C4H14Cl4HgN2 (P21/c)
functional: r2SCAN+rVV10
vibrational entropy (50 K): 60 J/(mol K)
vibrational entropy (100 K): 150 J/(mol K)
vibrational entropy (200 K): 282 J/(mol K)
vibrational entropy (298 K): 378 J/(mol K)
vibrational entropy (600 K): 598 J/(mol K)
vibrational entropy (1000 K): 815 J/(mol K)

Fe2LaSi (R3m), (11-20) face, thickness t = 3.9 Å
functional: PBEsol+DMFT
electronic heat capacity coefficient γ: 70.00 mJ/(mol K²)

NdIrSi3 (I4mm)
functional: r²SCAN
remark: 4f levels left out
energy above hull: 0.0 meV/atom
states at Fermi level: 0.27 per eV per atom
unenhanced Sommerfeld coefficient: 3.20 mJ/(mol K²)
density: 7.89 g/cm³
formation energy with spin-orbit coupling: -0.850 eV/atom

AlAgBa2S4 (P21/c)
functional: r2SCAN+rVV10
vibrational entropy (50 K): 44.0 J/(mol K)
vibrational entropy (100 K): 112.0 J/(mol K)
vibrational entropy (200 K): 214.4 J/(mol K)
vibrational entropy (298 K): 284.8 J/(mol K)
vibrational entropy (600 K): 417.6 J/(mol K)
vibrational entropy (1000 K): 517.6 J/(mol K)

Ag2BiAlS4 (Pmn21)
functional: r²SCAN
isochoric heat capacity (50 K): 72.8 J/(mol K)
isochoric heat capacity (100 K): 120.8 J/(mol K)
isochoric heat capacity (200 K): 166.4 J/(mol K)
isochoric heat capacity (298 K): 182.4 J/(mol K)
isochoric heat capacity (600 K): 195.2 J/(mol K)
isochoric heat capacity (1000 K): 197.6 J/(mol K)

NiLaSbH2 (P63/mmc)
functional: r²SCAN
energy above hull: 0.0 meV/atom
cohesive energy: 3.93 eV/atom
states at Fermi level: 0.11 per eV per atom
unenhanced Sommerfeld coefficient: 1.35 mJ/(mol K²)
density: 7.27 g/cm³
formation energy with spin-orbit coupling: -0.766 eV/atom

Th2BI2 (R-3m)
functional: r2SCAN+rVV10, harmonic
top of the phonon spectrum by r2SCAN: 422 cm⁻¹
vibrational entropy at 298 K by r2SCAN: 204.0 J/(mol K)
frequency of the most imaginary phonon by r2SCAN with dispersion forces (negative, or 0 if there is none): 0 cm⁻¹

CsSb(PO4)2 (P-3)
functional: r²SCAN
isochoric heat capacity (50 K): 43 J/(mol K)
isochoric heat capacity (100 K): 90 J/(mol K)
isochoric heat capacity (200 K): 157 J/(mol K)
isochoric heat capacity (298 K): 199 J/(mol K)
isochoric heat capacity (600 K): 259 J/(mol K)
isochoric heat capacity (1000 K): 283 J/(mol K)

SnCoMg (P4/nmm)
functional: PBEsol+DMFT
electronic heat capacity coefficient γ: 8.325 mJ/(mol K²)

GaRu5Sc4 (P4/mmm)
functional: r²SCAN
energy above hull: 31 meV/atom
cohesive energy: 5.56 eV/atom
states at Fermi level: 0.83 per eV per atom
unenhanced Sommerfeld coefficient: 19.6 mJ/(mol K²)
density: 7.97 g/cm³

Ni5Co (Cmmm), (010) face, thickness t = 10.4 Å
functional: PBEsol+DMFT
electronic heat capacity coefficient γ: 185.22 mJ/(mol K²)

CuNi2Ru (R3m), (11-20) face, thickness t = 6.4 Å
functional: PBEsol+DMFT
electronic heat capacity coefficient γ: 33.048 mJ/(mol K²)

Ti2MnIr2PdAl2 (P-4m2)
functional: r²SCAN
energy above hull: 0.0 meV/atom
cohesive energy: 5.63 eV/atom
states at Fermi level: 0.30 per eV per atom
unenhanced Sommerfeld coefficient: 5.76 mJ/(mol K²)
density: 10.4 g/cm³
formation energy with spin-orbit coupling: -0.860 eV/atom

GaPd2Ca (P63/mmc)
functional: r²SCAN
energy above hull: 53 meV/atom
cohesive energy: 4.04 eV/atom
states at Fermi level: 0.39 per eV per atom
unenhanced Sommerfeld coefficient: 3.68 mJ/(mol K²)
density: 6.94 g/cm³

Ir3Te2Se4 (C2/m)
functional: r²SCAN
energy above hull: 28 meV/atom
cohesive energy: 4.37 eV/atom
states at Fermi level: 0.30 per eV per atom
unenhanced Sommerfeld coefficient: 6.30 mJ/(mol K²)
density: 10.17 g/cm³
formation energy with spin-orbit coupling: -0.355 eV/atom

AgBa (Pm-3m)
functional: r²SCAN
energy above hull: 39 meV/atom
cohesive energy: 2.68 eV/atom
states at Fermi level: 0.94 per eV per atom
unenhanced Sommerfeld coefficient: 4.44 mJ/(mol K²)
density: 6.00 g/cm³
experiment: AgBa (FeB type, Pnma): density 5.68 g/cm³ (X-ray diffraction)

In6Pd4Ba (I-42m)
functional: r²SCAN
energy above hull: 40 meV/atom
cohesive energy: 3.55 eV/atom
states at Fermi level: 0.56 per eV per atom
unenhanced Sommerfeld coefficient: 14.6 mJ/(mol K²)
density: 8.21 g/cm³

CoTa2 (I4/mcm)
functional: PBEsol+DMFT
electronic heat capacity coefficient γ: 5.739 mJ/(mol K²)

CoRh8 (I4/mmm)
functional: r²SCAN
energy above hull: 36 meV/atom
cohesive energy: 5.33 eV/atom
states at Fermi level: 1.31 per eV per atom
unenhanced Sommerfeld coefficient: 27.72 mJ/(mol K²)
density: 12.07 g/cm³

Co2NbSc2 (Immm)
functional: r²SCAN
energy above hull: 125 meV/atom
cohesive energy: 4.90 eV/atom
states at Fermi level: 0.69 per eV per atom
unenhanced Sommerfeld coefficient: 8.15 mJ/(mol K²)
density: 5.92 g/cm³

SiNF (Pmn21)
functional: r2SCAN+rVV10
vibrational entropy (50 K): 2.1 J/(mol K)
vibrational entropy (100 K): 9.0 J/(mol K)
vibrational entropy (200 K): 25.8 J/(mol K)
vibrational entropy (298 K): 41.4 J/(mol K)
vibrational entropy (600 K): 79.8 J/(mol K)
vibrational entropy (1000 K): 114.0 J/(mol K)

body-centered cubic Nb
functional: PBEsol+DMFT
electronic heat capacity coefficient γ: 3.864 mJ/(mol K²)
experiment: Sommerfeld coefficient 7.9 mJ/(mol K²) (low-temperature calorimetry)

rock-salt SnAs (Fm-3m), at a pressure of 2 GPa
functional: GGA-PBEsol
mean linear thermal expansion coefficient at 300 K: 13.49 10⁻⁶/K
mean Grüneisen parameter at 300 K: 1.886
heat capacity at constant pressure at 300 K: 50.08 J/(mol K)
entropy at 298.15 K: 82.68 J/(mol K)

AlCuIrRu (P4mm), (110) face, thickness t = 6.1 Å
functional: PBEsol+DMFT
electronic heat capacity coefficient γ: 10.764 mJ/(mol K²)

benitoite (TiBaSi3O9)
functional: r²SCAN
isochoric heat capacity (50 K): 36 J/(mol K)
isochoric heat capacity (100 K): 90 J/(mol K)
isochoric heat capacity (200 K): 175 J/(mol K)
isochoric heat capacity (298 K): 228 J/(mol K)
isochoric heat capacity (600 K): 304 J/(mol K)
isochoric heat capacity (1000 K): 330 J/(mol K)

Ir3Mn (Pm-3m)
functional: r²SCAN
isochoric heat capacity (50 K): 30.8 J/(mol K)
isochoric heat capacity (100 K): 68.0 J/(mol K)
isochoric heat capacity (200 K): 89.6 J/(mol K)
isochoric heat capacity (298 K): 95.2 J/(mol K)
isochoric heat capacity (600 K): 98.4 J/(mol K)
isochoric heat capacity (1000 K): 99.2 J/(mol K)

Al4CuRu2 (R-3m)
functional: PBEsol+DMFT
electronic heat capacity coefficient γ: 4.410 mJ/(mol K²)

PtRhCoHf (Pmmm)
functional: r²SCAN
energy above hull: 20 meV/atom
cohesive energy: 6.32 eV/atom
states at Fermi level: 0.38 per eV per atom
unenhanced Sommerfeld coefficient: 3.56 mJ/(mol K²)
density: 14.9 g/cm³
formation energy with spin-orbit coupling: -0.768 eV/atom

RhNiCuZn (F-43m), (110) surface, 6.1 Å film
functional: PBEsol+DMFT
electronic heat capacity coefficient γ: 31.552 mJ/(mol K²)

In2Ir3Mg (P4/mmm)
functional: r²SCAN
energy above hull: 49 meV/atom
cohesive energy: 4.91 eV/atom
states at Fermi level: 0.20 per eV per atom
unenhanced Sommerfeld coefficient: 2.88 mJ/(mol K²)
density: 14.32 g/cm³
formation energy with spin-orbit coupling: -0.232 eV/atom

CuAuAl (C2/m)
functional: r²SCAN
energy above hull: 20 meV/atom
cohesive energy: 3.92 eV/atom
states at Fermi level: 0.27 per eV per atom
unenhanced Sommerfeld coefficient: 1.92 mJ/(mol K²)
density: 10.21 g/cm³
formation energy with spin-orbit coupling: -0.304 eV/atom

La4TeSeS2 (P2/m)
functional: r2SCAN+rVV10
energy above hull: 14 meV/atom
cohesive energy: 5.78 eV/atom
states at Fermi level: 0.37 per eV per atom
unenhanced Sommerfeld coefficient: 7.04 mJ/(mol K²)
density: 6.12 g/cm³
formation energy with spin-orbit coupling: -2.246 eV/atom